DFT results

Formula  Symmetry  Case  Functional  Result  experiment
pyrite-type MnS2  -  -  DFT (LDA)  a 5.392 Å  a = 6.1 Å (cubic)
TlTiO(PO4)  Pna21  -  DFT-HSE06  static k value 22  -
ZrCuSiAs-type LaMnAsO  P4/nmm  at 600 K  DFT-r2SCAN  frequency at 50% cumulative lattice thermal conductivity for 100 nm grains 76 cm⁻¹; frequency at 90% cumulative lattice thermal conductivity for 100 nm grains 323 cm⁻¹  -
InGeMoO6  P42nm  -  r²SCAN+U  ⟨q_Bader⟩(In) 2.04 e; ⟨q_Bader⟩(Ge) 2.56 e; ⟨q_Bader⟩(Mo) 2.70 e; ⟨q_Bader⟩(O) -1.22 e  -